{"compound": "Cr1 Ge2 La6 S14", "space_group": "No. 1", "method": "r²SCAN", "EFG tensor eigenvalue Vzz for Cr [×10²¹ V/m²]": -5.12, "ηQ(Cr)": 0.09, "magnitude of the Cr quadrupole coupling constant [MHz]": 18.6, "position of the highest-frequency peak in the chromium NQR spectrum [MHz]": 9.30}